First-principles data

zinc indium sulfide (Zn5In2S8) (I-4m2) | DFT (r2SCAN) | largest component of the Pockels tensor: 3.48 pm/V | max. electro-optic FOM (n³r): 45.6 pm/V | highest n³r normalized by the relative permittivity in the field direction: 4.85 pm/V